PET-OMAD-S (machine-learned potential) predicts that WZn7 (Fm-3m) has a ΔE_f of 0.0 eV/atom.
r2SCAN+U gives Cu2Fe3Sb(PO4)6 (No. 1) a ΔE_f of -2.0 eV/atom.
optB88-vdW predicts that ScTiNi4 (No. 216) has a ΔE_f of -0.4 eV/atom.
r²SCAN predicts that Rb3K2TeO6 (No. 12) has a ΔE_f of -1.5 eV/atom.